Formula  Symmetry  System  Functional  Resistivity at 300 K of a square wire 8 nm wide in r2SCAN, with any correction for spin-orbit coupling [μΩ cm]
Zr4C3  C2/m  spin-orbit: if heavy  DFT (r2SCAN)  28.0
NbTcBe4  P63mc  spin-orbit: if heavy  DFT (r2SCAN)  84.7